Computed values

1. orthorhombic Mg14ZnNiO16 (Pmmm): HSE06 theoretical band gap 5.12 eV
2. tetragonal V2MoWO10 (P-4): HISS (remark: not the ground state) theoretical band gap 3.92 eV
3. orthorhombic Na3ReBr8 (C222): HSE06 theoretical band gap 0.00 eV
4. cubic Na3CuMgMo3O12 (Ia-3): HSE06 theoretical band gap 2.56 eV